compound	symmetry	case	functional	remark	result
tetragonal ordered CaMg0.5Zn1.5Sn2	P-4m2	-	r2SCAN	-	density of electronic states at ε_F 0.21 per eV per atom
GaAs–MgS0.875Se0.0625Te0.0625 heterointerface, coherently strained to (110)-oriented Ge	-	-	HSE06 with spin–orbit coupling	-	valence band offset (first layer relative to the second layer) 1.836 eV; theoretical energy gap of the first layer 1.306 eV; theoretical energy gap of the second layer 3.610 eV
tetragonal MgV2O4	I41/a	magnesium vacancy hopping, ion charge: 2, path: the easiest	r2SCAN+U on a learned potential's paths	-	diffusion energy barrier 0.60 eV
CuNbS2	P63/mmc	-	r2SCAN	-	V_zz at the Cu nucleus -9.37 ×10²¹ V/m²; quadrupole asymmetry parameter for copper 0.00; Cu quadrupolar coupling constant C_Q (absolute value) 49.8 MHz; highest zero-field quadrupole resonance frequency of the Cu nuclei 24.9 MHz; V_zz at the Nb nucleus -4.90 ×10²¹ V/m²; quadrupole asymmetry parameter for niobium 0.00
tetragonal LaGdO2Br2	P4mm	-	HSE06	-	theoretical energy band gap 5.4 eV
rhombohedral MgBe4SSe4	R3m	-	PET-OMat-S (machine-learned potential)	-	c44 25.90 GPa; ν (Hill average) 0.268; isotropic aggregate V_P 5.629 km s⁻¹; polycrystalline shear wave velocity 3.170 km s⁻¹; Debye temperature from elastic constants 397.4 K
Hf2(CN2)N2	P-3m1	Ni on Hf's site	r2SCAN with HSE06 band edges	-	zero-phonon line for electron capture in charge state -1 2.05 eV; relaxation energy for electron capture in charge state -1 0.56 eV; average vibrational quantum for electron capture by a centre of charge -1 72 meV; luminescence peak if a centre of charge -1 captures an electron radiatively 1.50 eV
monoclinic K5Y2Si4O13F	P21/m	missing fluorine atom (V(F))	r2SCAN with HSE06 band edges	further charges may be stable	charge-state transition level (+1/0) referenced to the VBM 4.16 eV; charge-state transition level (+1/0) under the CBM 2.02 eV; charge-state transition level (0/-1) referenced to the VBM 5.66 eV; charge-state transition level (0/-1) under the CBM 0.52 eV
L10 PdCd	-	-	r2SCAN	-	density of electronic states at ε_F 0.23 per eV per atom
monoclinic La3YS4	C2/m	-	r2SCAN	-	single-crystal elastic constant C46 -24.8 GPa
cubic Sr6NbO8	Fm-3m	-	HSE06	-	theoretical minimum direct energy gap 1.43 eV
Y2Rh9B6	P6/mmm	-	r2SCAN	-	unscreened plasma frequency 3.63 eV; Fermi-surface rms average of v_F 6.24 ×10⁵ m/s; bulk resistivity × electron mean free path 24.5 ×10⁻¹⁶ Ω m²; smallest principal plasma frequency 3.43 eV; Drude plasma energy (maximum over directions) 4.00 eV; product of bulk resistivity and mean free path (ρ_0λ) along the optimal axis 22.1 ×10⁻¹⁶ Ω m²